First-principles data

Within DFT (PBEsol), monoclinic TaVC (Cm) is found to have a minimum optical phonon frequency ω$_{min}$ at the Γ point (imaginary modes negative) of 115.9 cm^-1, an electron-phonon interaction constant lambda of 0.270 and an electronic mean free path at room temperature of 5.325 nm. cubic Ti$_3$Mn$_4$Al (Im$\bar{3}$m) was studied in r2SCAN meta-GGA, where its crystal density equals 5.96 g/cm^3, its E$_{coh}$ equals 4.03 eV per atom and its electronic DOS g(E$_F$) equals 0.79 per eV per atom. a ZrSeS/MoSe$_2$ van der Waals heterostructure was studied in HSE06 with r²SCAN's spin-orbit shift, where its theoretical E$_g$(MoSe$_2$) equals 1.795 eV and its theoretical E$_g$(ZrSeS) equals 1.376 eV. C7H4ClFO (P21/c) was studied in r²SCAN+rVV10, where its average net Bader charge per C atom equals 0.24 e, its average net Bader charge per H atom equals 0.11 e, its average net Bader charge per O atom equals -1.18 e, its average net Bader charge per Cl atom equals -0.27 e and its average net Bader charge per F atom equals -0.69 e. orthorhombic CeEu$_2$Si$_4$ (Immm) was studied in r2SCAN meta-GGA, where its E$_{form}$ equals -0.69 eV per atom. Within r2SCAN meta-GGA, orthorhombic Cu$_2$NiAl (Pmmn) is found to have a R at λ = 450 nm of 53 %, a R at λ = 550 nm of 59 %, a R at λ = 633 nm of 66 % and a R at λ = 650 nm of 67 %. Within r2SCAN meta-GGA, monoclinic BaSn(AsO$_4$)$_2$ (C2/m) is found to have an occupation n_4s per As atom of 0.5, a DOS-weighted average of E − E$_{VBM}$ over occupied As 4s states of -8.24 eV, an occupation n_4p per As atom of 1.2, a DOS-weighted average of E − E$_{VBM}$ over occupied As 4p states of -4.37 eV, an occupation n_2p per O atom of 5.0 and a DOS-weighted average of E − E$_{VBM}$ over occupied O 2p states of -2.13 eV. Within r2SCAN meta-GGA, Zr6CuGa2 (P-62m) is found to have an E$_{form}$ of -0.36 eV per atom. Within r2SCAN meta-GGA, orthorhombic Mn$_2$CoSi (Pmmm) is found to have a bulk modulus B$_0$ of 131 GPa. the rhombohedral ScAgTe$_2$ (11$\bar{2}$0) surface (R3m) (film 6.3 angstroms in thickness) was studied in r2SCAN meta-GGA, where its surface electron affinity (EA) equals 4.33 eV. Within r²SCAN+rVV10, LaAsSe (I4/mmm) is found to have a principal EFG component V$_{zz}$ at the La site of 4.85 ×10²¹ V/m², an asymmetry parameter of the electric field gradient at La of 0.00, a La quadrupolar coupling constant C$_Q$ (absolute value) of 24.2 MHz, a highest La NQR frequency of 5.18 MHz, a principal EFG component V$_{zz}$ at the As site of -38.1 ×10²¹ V/m² and an asymmetry parameter of the electric field gradient at As of 0.22. monoclinic AgCrHfS$_4$ (P2/m) was studied in r2SCAN meta-GGA, where its C$_{46}$ equals 3.7 GPa. orthorhombic La$_{12}$AlGe$_5$ (Immm) was studied in r2SCAN meta-GGA, where its D(E$_F$) equals 0.73 per eV per atom. Within r2SCAN meta-GGA, monoclinic MgCdZnS$_3$ (Cm) is found to have a theoretical maximum bandgap in the neighbourhood of the Fermi energy of 2.559 eV and a theoretical E$_{LUMO}$ − E$_{HOMO}$ of 2.559 eV. Within r2SCAN meta-GGA, monoclinic gadolinium disulfide (P2$_1$/c) is found to have a B/G of 1.79, a longitudinal wave speed c$_L$ of 4.94 km/s, a sound velocity v$_T$ (shear mode) of 2.80 km/s, a v$_m$ of 3.11 km/s, a θ$_D$ of 337 K and a κ$_L$,min of 0.78 W m⁻¹ K⁻¹. trigonal SrCaAu$_2$Ge$_2$ (P$\bar{3}$m1) was studied in r2SCAN meta-GGA (remark: metallic, and in good metals electrons carry most of the heat), where its B/G equals 1.97, its longitudinal wave speed c$_L$ equals 3.67 km/s, its sound velocity v$_T$ (shear mode) equals 2.02 km/s, its v$_m$ equals 2.25 km/s, its θ$_D$ equals 233 K and its κ$_L$,min equals 0.52 W m⁻¹ K⁻¹.